ZrTiPd₂Cu₂In₂ (P4̄m2, No. 115) by r2SCAN (remark: metallic, and in good metals electrons carry most of the heat) → bulk over shear modulus 3.52, longitudinal sound speed 4.70 km/s, transverse sound speed 2.13 km/s, mean sound speed 2.41 km/s, Debye temperature 282 K, minimum lattice thermal conductivity 0.77 W/(m K)
TaNiPdPt (I-4m2) by r2SCAN → width of hyperbolic range 0.00 eV, mean interband ε2 from 800 to 2500 nm 19
Sr₆Mg₇H₂₆ (C2/m, No. 12) by r2SCAN → distance to the next valence band 0.33 eV
Ti2Ir2PdCuAl2 (P-4m2) by r2SCAN → reflectance (450 nm) 38 %, reflectance (550 nm) 47 %, reflectance (633 nm) 51 %, reflectance (650 nm) 52 %